Within DFT (r2SCAN), ThTc2O6 in Pnma is found to have a unit-cell volume (36 atoms) of 447.8 Å³. Within GFN1-xTB (tight binding), B3 AlP is found to have a unit cell volume (Z = 4) of 171.9 Å³. Within DFT (PBEsol), Ga3Nd in Pm-3m is found to have a unit cell volume (Z = 1) of 77.13 Å³ and a volume per atom of 19.28 Å³. Within DFT (r2SCAN), C3Ta4Zn2 in P-3m1 is found to have a unit cell volume (9 atoms) of 118.1 Å³ and a volume per atom of 13.12 Å³. Within rev-vdW-DF2, B8N7P in Fmm2 is found to have a volume of the unit cell (64 atoms) of 624.4 Å³. Within SOGGA11, Au3Mn2Pd3 in Pmmm is found to have a unit-cell volume of 128.5 Å³, a number of formula units Z of 1 and a volume per atom of 16.06 Å³. Br9K2Nb3 in C2/m was studied in HSEsol, where its unit cell volume equals 1665 Å³, its number of atoms in the cell equals 56 and its volume per atom equals 29.73 Å³. Within r2SCAN+rVV10, AgAuSb4 in P2/m is found to have a volume of the conventional unit cell (Z = 1) of 148.6 Å³ and a volume per atom of 24.77 Å³. BaN6 in P21/m was studied in DFT (r2SCAN), where its conventional cell volume (14 atoms) equals 227.5 Å³. Within DFT (r2SCAN), HfTa3CN3 in Amm2 is found to have a cell volume V of 176.7 Å³ and a number of atoms in the cell of 16. O3TiZn in P-1 was studied in DFT (PBEsol), where its unit cell volume equals 140.8 Å³ and its number of atoms in the cell equals 10. La2Se2S in P-3m1 was studied in SevenNet-l3i5 (machine-learned potential) (remark: doubtful: it relaxed to a cell whose proportions differ from the given one's by over 8%), where its conventional cell volume (5 atoms) equals 141.7 Å³. Within SevenNet-0 (machine-learned potential), SnBi4S7 in Cm is found to have a volume of the conventional unit cell (Z = 2) of 659.7 Å³. CsSe8Zr6 in P-3 was studied in DFT (r2SCAN), where its conventional cell volume (Z = 1) equals 360.0 Å³ and its volume per atom equals 24.00 Å³. Within DFT (PBEsol), ordered InP0.4Sb0.6 in Imm2 is found to have a unit cell volume of 611.6 Å³ and a number of atoms in the cell of 20. Ba2GeMn4Pb3 in Amm2 was studied in DFT (PBEsol) (remark: not the ground state), where its unit cell volume equals 500.1 Å³ and its number of formula units Z equals 2. Ni2OS in P3m1 was studied in DFT (PBEsol), where its volume of the conventional unit cell (Z = 1) equals 49.93 Å³. Ga2STe2 in Imm2 was studied in PET-MAD-S 1.6 (machine-learned potential), where its unit-cell volume equals 289.7 Å³, its number of atoms in the cell equals 10 and its volume per atom equals 28.97 Å³. Within r2SCAN+rVV10, CNb2Se2 in P-3m1 is found to have a volume of the unit cell (5 atoms) of 86.90 Å³ and a volume per atom of 17.38 Å³. Au2MnSn3 in P3m1 was studied in DFT (r2SCAN), where its unit cell volume equals 1884 Å³ and its number of formula units Z equals 13. Within r2SCAN+SOC, Au2CuSn4 in R-3m is found to have a cell volume V (hexagonal axes, Z = 3) of 473.6 Å³. As4BeSn2Zn in I-4 was studied in DFT (r2SCAN), where its conventional cell volume (Z = 2) equals 380.0 Å³ and its volume per atom equals 23.75 Å³. Within SG4, CdIn2N8P2Zn3 in P1 is found to have a cell volume of 190.0 Å³ and a number of formula units Z of 1. Within optB88-vdW, AlO in I4/mmm is found to have a unit-cell volume (8 atoms) of 106.7 Å³.